Computed values

Task: estimate the HSE06 result for the F-43m ZnTe(110)/I-42d CuInTe$_2$(110) heterojunction.
Answer: valence band offset E$_v$(ZnTe) − E$_v$(CuInTe$_2$) -0.42 eV